formula, space group, method, result
CuPtCo2O4, P2/c, DFT-r2SCAN, unit cell volume 160.9 Å³; number of formula units Z 2
face-centered cubic Pt, -, GFN1-xTB (tight binding), cell volume (4 atoms) 69.18 Å³
L10 NiPt, P4/mmm, CHGNet 0.3.0 (machine-learned potential), conventional cell volume 26.68 Å³; number of atoms in the cell 2; volume per atom 13.34 Å³
CaF2, Fm-3m, DFT-PBEsol, unit cell volume 159.7 Å³; number of atoms in the cell 12; volume per atom 13.31 Å³
SnTi2N, R-3m, HISS, "volume of the unit cell (hexagonal axes, 12 atoms) 172.4 Å³"
Ca3GeN, Pm-3m, DFT-PBEsol, volume of the conventional unit cell 108.3 Å³; number of atoms in the cell 5
Cu3Ag, Cmmm, DFT-r2SCAN, cell volume V 104.1 Å³; number of atoms in the cell 8; volume per atom 13.01 Å³
GaInP2, P3m1, PET-OMAD-S (machine-learned potential), volume of the unit cell 91.00 Å³; number of formula units Z 1
In3Sb2, P-3m1, r2SCAN+SOC, unit cell volume (Z = 1) 155.5 Å³
Pr2PdTiO6, P21/c, DFT-r2SCAN, conventional cell volume 257.4 Å³; number of atoms in the cell 20
Cd6LiNa11Ge6S24, P1, r2SCAN+rVV10, unit cell volume (Z = 1) 1176 Å³; volume per atom 24.50 Å³
Li3Ag3Mn2Cl10, C2/m, r2SCAN+U+rVV10, unit cell volume (36 atoms) 745.2 Å³; volume per atom 20.70 Å³
HfZr2SnO8, Amm2, DFT-PBEsol, unit cell volume (Z = 2) 267.9 Å³
O'3-NiNaO2, -, DFT-HSE06, unit cell volume 78.32 Å³; number of formula units Z 2
ZnTi, P4/nmm, DFT-PBEsol, cell volume V (Z = 2) 60.16 Å³
CoTmGe, Pnma, DFT-PBEsol, unit cell volume (12 atoms) 194.6 Å³
AlNaS2, R-3m, r2SCAN+rVV10, unit cell volume (hexagonal axes) 212.3 Å³; number of atoms in the cell 12; volume per atom 17.69 Å³
YZnSn, P63/mmc, DFT-r2SCAN, cell volume (6 atoms) 135.1 Å³
LaO4N, Pmmn, r2SCAN+D4, unit-cell volume (12 atoms) 153.4 Å³; volume per atom 12.78 Å³
MnGdCl, P63/mmc, DFT-PBE, conventional cell volume 296.3 Å³; number of formula units Z 4; volume per atom 24.69 Å³
GaInPAs, Cm, DFT-r2SCAN, conventional cell volume 387.8 Å³; number of atoms in the cell 16
Cu4Ge, I4/m, PET-OMAD-S (machine-learned potential), cell volume (Z = 2) 120.3 Å³
Al2LiNi2Fe, Pm, MACE-MPA-0 (machine-learned potential), unit cell volume 143.4 Å³; number of formula units Z 2; volume per atom 11.95 Å³
SnZr2S6, P-3m1, r2SCAN+D3(BJ), unit-cell volume (Z = 1) 204.7 Å³
AgIn, C2/m, DFT-r2SCAN, volume of the conventional unit cell (Z = 2) 83.81 Å³
Ni9CoLa2, Immm, DFT-r2SCAN, volume of the unit cell 337.4 Å³; number of atoms in the cell 24
CoNi2Cu, P3m1, DFT-PBEsol, conventional cell volume (Z = 1) 42.51 Å³; volume per atom 10.63 Å³
Cu, Fm-3m, DFT (LDA), cell volume V (4 atoms) 44.40 Å³; volume per atom 11.10 Å³
Pt2LaLiO4, P42/mmc, DFT-r2SCAN, volume of the unit cell 200.2 Å³; number of formula units Z 2
Ba3RuO7, P4/mbm, DFT-r2SCAN, volume of the conventional unit cell 343.6 Å³; number of formula units Z 2
TaNb3C2, Pmc21, DFT-PBEsol, conventional cell volume 164.8 Å³; number of atoms in the cell 12; volume per atom 13.74 Å³
BiRhHo, Pnma, DFT-PBE, volume of the conventional unit cell 271.3 Å³; number of atoms in the cell 12